Task: estimate the r²SCAN result for HfIr3Al2 (P4/mmm).
Answer: average Bader volume of Hf 12.1 Å³, average Bader volume of Ir 22.4 Å³ and average Bader volume of Al 4.3 Å³